DFT (PBE) run on cubic Ag2O finished: unit cell volume (Z = 2) = 111.3 Å³
hybrid DFT (HSE06) run on Au5 Pd1 [Cmmm] finished: unit cell volume (Z = 2) = 205.1 Å³
DFT (PBE) run on reidite (ZrSiO4) [I41/a] finished: unit cell volume (Z = 4) = 241.6 Å³
HSE06+D3(BJ) run on C6H22Br4N2Sn [P-1] finished: unit cell volume = 396.8 Å³, number of formula units Z = 1, volume per atom = 11.34 Å³
r²SCAN-L run on UAs [Fm-3m] finished: unit cell volume = 210.1 Å³, number of atoms in the cell = 8
DFT (r2SCAN) run on SnHg2ZnS4 [I-42m] finished: unit cell volume = 412.0 Å³, number of atoms in the cell = 16
N12 run on InGaAsSb [Pmm2] finished: unit cell volume = 226.9 Å³, number of formula units Z = 2
PET-MAD-S 1.6 (machine-learned potential) run on Bi2 Ga1 In1 [Pmm2] finished: unit cell volume = 112.5 Å³, number of formula units Z = 1, volume per atom = 28.13 Å³
PET-OMAD-S (machine-learned potential) run on RbHgTlCl6 [P312] finished: unit cell volume (Z = 1) = 288.9 Å³
hybrid DFT (HSE06) run on La1 Lu1 S3 [Pnma] finished: unit cell volume (20 atoms) = 488.6 Å³, volume per atom = 24.43 Å³
HISS run on TaNb3B4 [Cm] finished: unit cell volume = 178.5 Å³, number of formula units Z = 2
PBE+D3(BJ) run on Cu1 O4 Sr2 [I4/mmm] finished: unit cell volume (Z = 2) = 184.2 Å³
MACE-MPA-0 (machine-learned potential) run on O1 Sc2 Zr1 [Cmmm] finished: unit cell volume = 139.8 Å³, number of formula units Z = 2
r²SCAN+D3(BJ)-ATM+SOC run on Ta8Au [I4/mmm] finished: unit cell volume = 319.3 Å³, number of atoms in the cell = 18
r²SCAN+rVV10 run on C22H24S4 [P-1] finished: unit cell volume (100 atoms) = 978.1 Å³
SevenNet-0 (machine-learned potential) run on Ag2 Bi1 In5 Ni2 [P3m1] finished: unit cell volume = 218.2 Å³, number of atoms in the cell = 10
r²SCAN+rVV10 run on BiAs [R3m] finished: unit cell volume (hexagonal axes, Z = 3) = 167.2 Å³, volume per atom = 27.86 Å³
hybrid DFT (HSE06) run on Cl6 Fr2 Te1 [Fm-3m] finished: unit cell volume = 1283 Å³, number of atoms in the cell = 36
DFT (PBE) run on CsCl-type TlCl finished: unit cell volume = 59.02 Å³, number of formula units Z = 1, volume per atom = 29.51 Å³
r²SCAN+rVV10 run on BaBi2S4 [Cmcm] finished: unit cell volume (Z = 4) = 761.3 Å³, volume per atom = 27.19 Å³
PBE+D3(BJ) run on cubic TiS2 [Fd-3m] finished: unit cell volume (Z = 16) = 886.1 Å³
DFT (PBEsol) run on defect chalcopyrite ZnIn2Te4 finished: unit cell volume (Z = 2) = 458.2 Å³
DFT (r2SCAN) run on Na1 O6 Re1 Si1 [C2/c] finished: unit cell volume = 2112 Å³, number of formula units Z = 16
vdW-DF3-opt1 run on Al1 In1 Te3 [R3m] finished: unit cell volume (hexagonal axes) = 425.2 Å³, number of formula units Z = 3